DFT results

Q: What does MACE-MPA-0 (machine-learned potential) give for ZrTaCo (space group #69)?
A: The cell volume V (Z = 8) is 402.8 Å³.

Q: What does MACE-MPA-0 (machine-learned potential) give for ScTiAuGa (space group #99)?
A: The volume of the conventional unit cell (Z = 1) is 70.92 Å³.

Task: estimate the PET-OMAD-S (machine-learned potential) result for Mg2TiSnO6 (space group R3).
Answer: unit cell volume (hexagonal axes, 30 atoms) 323.5 Å³

Q: What does r2SCAN+rVV10 give for Sn2NbTe6 (space group #27)?
A: The volume of the conventional unit cell is 2235 Å³ and the number of atoms in the cell is 72.

Task: estimate the rSCAN result for RbCaF3 (space group #221).
Answer: cell volume V (5 atoms) 87.46 Å³

Task: estimate the r2SCAN meta-GGA result for Fe6SnGe (space group #123).
Answer: unit cell volume 105.3 Å³ and number of formula units Z 1

Q: What does r2SCAN meta-GGA give for CdN6 (space group C2) (remark: doubtful: two programs disagree under PBEsol)?
A: The unit cell volume (Z = 4) is 400.8 Å³.

Task: estimate the r2SCAN meta-GGA result for In5P2Bi2Sb (space group #5).
Answer: unit cell volume 642.5 Å³ and number of formula units Z 2

Task: estimate the r2SCAN meta-GGA result for LaCuNb2O7 (space group #123).
Answer: cell volume V 176.1 Å³ and number of atoms in the cell 11

Q: What does rev-vdW-DF2 give for GeS (space group Cmcm)?
A: The unit cell volume (Z = 4) is 161.4 Å³.

Task: estimate the DFT (PBE) result for CoAgMgSb (space group #31).
Answer: unit cell volume 139.7 Å³ and number of atoms in the cell 8

Task: estimate the r2SCAN meta-GGA result for Hg4S2SeTe (space group #82).
Answer: unit cell volume 465.2 Å³ and number of formula units Z 2